DFT results

With r2SCAN with HSE06 band edges, we obtain for LiMg2RuH7 (lithium magnesium ruthenium hydride) [P63/mmc] (remark: only lower bounds) a n type limit below conduction band of 0.83 eV.